Calculated properties

| Compound | Space group | Functional | Result |
|---|---|---|---|
| La<sub>2</sub>RuAg | P2/m, monoclinic | r2SCAN | electron occupation of the 4d subshell per silver atom 9.8; E<sub>F</sub>-referenced center of mass of the occupied Ag 4d partial DOS -5.12 eV |
| Ca<sub>3</sub>ZrNb<sub>2</sub>N<sub>6</sub> | C2/m, monoclinic | r2SCAN | electron occupation of the 4d subshell per zirconium atom 2.2; E<sub>F</sub>-referenced center of mass of the occupied Zr 4d partial DOS -4.43 eV; electron occupation of the 4d subshell per niobium atom 3.1; E<sub>F</sub>-referenced center of mass of the occupied Nb 4d partial DOS -4.56 eV; electron occupation of the 2p subshell per nitrogen atom 4.4; E<sub>F</sub>-referenced center of mass of the occupied N 2p partial DOS -4.18 eV |
| Ti3VC4 | I4/mmm | r2SCAN | electron occupation of the 3d subshell per titanium atom 2.7; electron occupation of the 3d subshell per vanadium atom 3.7; E<sub>F</sub>-referenced center of mass of the occupied V 3d partial DOS -3.47 eV; electron occupation of the 2p subshell per carbon atom 3.3; E<sub>F</sub>-referenced center of mass of the occupied C 2p partial DOS -3.64 eV |
| ScRuCuGa | F-43m | r2SCAN | electron occupation of the 4s subshell per gallium atom 1.2; E<sub>F</sub>-referenced center of mass of the occupied Ga 4s partial DOS -7.32 eV; electron occupation of the 4p subshell per gallium atom 2.5; E<sub>F</sub>-referenced center of mass of the occupied Ga 4p partial DOS -3.42 eV |